Within r2SCAN, orthorhombic Zr3Ir2PdZnIn2 (Amm2) is found to have an elastic constant (C11) of 149 GPa, an elastic constant (C12) of 127 GPa, an elastic constant (C13) of 132 GPa, an elastic constant (C22) of 229 GPa, an elastic constant (C23) of 115 GPa and an elastic constant (C33) of 237 GPa.
NiRu3P8 (P2/m) was studied in r2SCAN, where its elastic constant (C46) equals 10.3 GPa.
Within r2SCAN, ScNb3Mn8 (Cm) is found to have an elastic constant (C44) of 87.2 GPa, an elastic constant (C55) of 83.1 GPa, an elastic constant (C66) of 95.6 GPa, an elastic constant (C15) of -2.6 GPa, an elastic constant (C25) of 1.4 GPa and an elastic constant (C35) of 5.5 GPa.
Within r2SCAN, Ca2Ag2In3 (C2/m) is found to have an elastic constant (C44) of 39.0 GPa, an elastic constant (C55) of 21.6 GPa, an elastic constant (C66) of 19.5 GPa, an elastic constant (C15) of 1.8 GPa, an elastic constant (C25) of 3.2 GPa and an elastic constant (C35) of 5.8 GPa.
orthorhombic La2CoN (Immm) was studied in r²SCAN+rVV10, where its elastic constant (C11) equals 223 GPa, its elastic constant (C12) equals 28.0 GPa, its elastic constant (C13) equals 20.0 GPa, its elastic constant (C22) equals 103 GPa, its elastic constant (C23) equals 31.9 GPa and its elastic constant (C33) equals 61.2 GPa.
rhombohedral InGeTe3 (R-3) was studied in r²SCAN+rVV10, where its elastic constant (C15) equals -1.5 GPa.
orthorhombic BaPd5Al2 (Immm) was studied in r2SCAN, where its elastic constant (C11) equals 133 GPa, its elastic constant (C12) equals 69.1 GPa, its elastic constant (C13) equals 67.4 GPa, its elastic constant (C22) equals 173 GPa, its elastic constant (C23) equals 67.7 GPa and its elastic constant (C33) equals 134 GPa.
Within r2SCAN, orthorhombic YMgGaSn (Pmmm) is found to have an elastic constant (C11) of 132 GPa, an elastic constant (C12) of 36.5 GPa, an elastic constant (C13) of 47.0 GPa, an elastic constant (C22) of 102 GPa, an elastic constant (C23) of 33.1 GPa and an elastic constant (C33) of 93.4 GPa.
BaMgO2 (Cmcm) was studied in r2SCAN, where its elastic constant (C44) equals 28.9 GPa, its elastic constant (C55) equals 49.5 GPa and its elastic constant (C66) equals 35.5 GPa.
monoclinic HfTi4N (C2/c) was studied in r2SCAN, where its elastic constant (C44) equals 93.2 GPa, its elastic constant (C55) equals 81.0 GPa, its elastic constant (C66) equals 63.8 GPa, its elastic constant (C15) equals -3.4 GPa, its elastic constant (C25) equals 11.3 GPa and its elastic constant (C35) equals -16.8 GPa.
Within r2SCAN, triclinic La3RuPd (P-1) is found to have an elastic constant (C24) of 2.4 GPa, an elastic constant (C25) of -0.3 GPa, an elastic constant (C26) of -2.4 GPa, an elastic constant (C34) of 0.1 GPa, an elastic constant (C35) of -4.3 GPa and an elastic constant (C36) of -3.2 GPa.
cubic Hf3Au (Pm-3n) was studied in r2SCAN, where its elastic constant (C11) equals 260 GPa, its elastic constant (C12) equals 73.8 GPa and its elastic constant (C44) equals 52.9 GPa.
Within r2SCAN, orthorhombic Ca3P4 (Fdd2) is found to have an elastic constant (C11) of 101 GPa, an elastic constant (C12) of 30.5 GPa, an elastic constant (C13) of 25.0 GPa, an elastic constant (C22) of 100 GPa, an elastic constant (C23) of 34.2 GPa and an elastic constant (C33) of 99.9 GPa.
orthorhombic Nb4Pd (Fmmm) was studied in r2SCAN, where its elastic constant (C11) equals 226 GPa, its elastic constant (C12) equals 155 GPa, its elastic constant (C13) equals 156 GPa, its elastic constant (C22) equals 255 GPa, its elastic constant (C23) equals 144 GPa and its elastic constant (C33) equals 262 GPa.
Rb7NaZn2O6 (P-1) was studied in r2SCAN, where its elastic constant (C45) equals 1.2 GPa, its elastic constant (C46) equals -0.5 GPa and its elastic constant (C56) equals 0.7 GPa.
monoclinic Sc5Zr2 (C2/c) was studied in r2SCAN, where its elastic constant (C46) equals -2.0 GPa.